## V4ZnC2Sb in P-6m2
r2SCAN results
mean Bader charge (V): 1.23 e
mean Bader charge (Zn): -0.57 e
mean Bader charge (C): -1.85 e
mean Bader charge (Sb): -0.67 e

## Hf2MoAl in P4/mmm
r2SCAN results
mean Bader charge (Hf): 1.02 e
mean Bader charge (Mo): -1.25 e
mean Bader charge (Al): -0.79 e

## Ba(H2Se)(SeH)2 in Pmc2_1
r²SCAN+rVV10 results
mean Bader charge (Ba): 1.49 e
mean Bader charge (H): -0.04 e
mean Bader charge (Se): -0.44 e

## KYMgTe3 in Cmcm
r²SCAN+rVV10 results
mean Bader charge (K): 0.82 e
mean Bader charge (Y): 1.88 e
mean Bader charge (Mg): 1.59 e
mean Bader charge (Te): -1.43 e

## HfZrTiNi3PdAs4 in Pm
r2SCAN results
mean Bader charge (Hf): 1.65 e
mean Bader charge (Zr): 1.68 e
mean Bader charge (Ti): 1.43 e
mean Bader charge (Ni): -0.21 e
mean Bader charge (Pd): -0.46 e
mean Bader charge (As): -0.92 e

## Y4Co4In in C2/m
r2SCAN results
mean Bader charge (Y): 1.48 e
mean Bader charge (Co): -1.30 e
mean Bader charge (In): -0.72 e

## CsBa2ReO6 in R-3
r2SCAN results
mean Bader charge (Cs): 0.85 e
mean Bader charge (Ba): 1.62 e
mean Bader charge (Re): 3.12 e
mean Bader charge (O): -1.20 e

## CaLa2Sn2 in P4/mbm
r2SCAN results
mean Bader charge (Ca): 1.26 e
mean Bader charge (La): 1.19 e
mean Bader charge (Sn): -1.68 e

## Sc3InSe in P2_1/m
r2SCAN results
mean Bader charge (Sc): 1.14 e
mean Bader charge (In): -1.72 e
mean Bader charge (Se): -1.70 e

## Li2CeMgSe4 in P2/m
r2SCAN results
mean Bader charge (Li): 0.91 e
mean Bader charge (Ce): 1.85 e
mean Bader charge (Mg): 1.68 e
mean Bader charge (Se): -1.34 e

## ZrSnF6 in P2/c
r²SCAN+rVV10 results
mean Bader charge (Zr): 2.90 e
mean Bader charge (Sn): 1.69 e
mean Bader charge (F): -0.77 e

## Sr2PtCu in R3m
r²SCAN+rVV10 results
mean Bader charge (Sr): 0.98 e
mean Bader charge (Pt): -1.59 e
mean Bader charge (Cu): -0.37 e

## ZnIn6Sb2 in P-62m
r²SCAN+rVV10 results
mean Bader charge (Zn): -0.25 e
mean Bader charge (In): 0.23 e
mean Bader charge (Sb): -0.57 e

## SrHgAl in Imm2
r2SCAN results
mean Bader charge (Sr): 1.35 e
mean Bader charge (Hg): -1.52 e
mean Bader charge (Al): 0.17 e

## Ba3MgRuIrO9 in P-3m1
r2SCAN results
mean Bader charge (Ba): 1.61 e
mean Bader charge (Mg): 1.77 e
mean Bader charge (Ru): 2.01 e
mean Bader charge (Ir): 1.93 e
mean Bader charge (O): -1.17 e

## NpPS in Cm
r2SCAN results
mean Bader charge (Np): 1.78 e
mean Bader charge (P): -0.57 e
mean Bader charge (S): -1.21 e